Computed values

1. Mn2CoS2O4 (Cm): hybrid DFT (HSE06) average DOS within approximately ±0.4 eV of the Fermi level 0.111 states/eV per atom, spin polarisation near the Fermi level 52.23 %, maximum site-projected spin moment 2.919 Bohr magnetons
2. W2Se3S (P-6m2), temp. 600 K: r2SCAN+rVV10 median phonon group velocity (heat-carrying modes, minimum-κ direction) 1.3 km s⁻¹, median relaxation time τ of the heat carriers in the most thermally resistive direction 74 ps
3. BiGdO4 (C2/c), (010) facet, top layer 2 O, then Gd: DFT (r2SCAN) surface formation energy 0.97 J m⁻²
4. SnSrO3 (Cmcm), vacancy on the O sublattice, crystallographic site 4c, frac. coords. [0, 0.93, 0.25]: r2SCAN with HSE06 band edges FWHM at room temperature of the luminescence from hole capture by a centre of charge +1 0.60 eV
5. Ca3Sb2S4Te2 (R-3m): r2SCAN+rVV10 average volume per atom 26.3 A^3/atom
6. CuPtPdMg (Pmmm): DFT (r2SCAN) real dielectric function ε1(633 nm) -2.0, imaginary part of the dielectric function at 633 nm 22
7. ZnTc16Zr4Sc3 (P3m1): isotropic Eliashberg theory in r2SCAN superconducting critical temperature Tc (isotropic Migdal–Eliashberg, r2SCAN, with any spin–orbit coupling correction) 15.3 K
8. hexagonal CdTe, (11-20) in-plane biaxial strain of +0.75%: DFT-PBEsol (remark: doubtful) ε∞ (isotropic average) 9.010, long-wavelength index of refraction (isotropic average) 3.002 [lab value: unstrained CdTe (F-43m): refractive index 2.6 (at 10000 nm); unstrained CdTe (zincblende, F-43m): electronic permittivity 7.1 (300 K)]
9. BaCd2AgSi (I4mm): PET-OMAD-S (machine-learned potential) average volume per atom 23.9 A^3/atom
10. ZnBeTe2 (I-42d): PBEsol+D3 conduction-band effective mass 0.34 m₀
11. InSc2N3 (Pmmm): DFT (r2SCAN) GH 135.8 GPa, Young's modulus (Voigt–Reuss–Hill average) 333.0 GPa, Poisson's ratio (Voigt–Reuss–Hill average) 0.226, isotropic aggregate VP 8.175 km s⁻¹, transverse acoustic velocity vT in polycrystalline form 4.864 km s⁻¹
12. PuK3Cs2O6 (C2/m): hybrid DFT (HSE06) calculated E_gap 3.45 eV
13. Fe2Rb8O7 (P21/c), (100) facet, top layer O, then Rb, from the bulk band edges: r2SCAN+U surface electron affinity 0.46 eV
14. AgCuCdSiSe4 (I-4), +2.4% uniaxial strain along [110]: hybrid DFT (HSE06) lowest zone-center optical phonon frequency (negative if imaginary) 38.94 cm⁻¹
15. AlInTe3 (P21/c): r2SCAN+rVV10 energy above hull (E_hull) 33 meV per atom, cohesive energy 3.22 eV atom⁻¹, calculated density 5.14 g cm⁻³, SOC-corrected formation energy -0.433 eV atom⁻¹
16. ScNa2RbBr6 (R3): r2SCAN+rVV10 ΔEf -1.88 eV atom⁻¹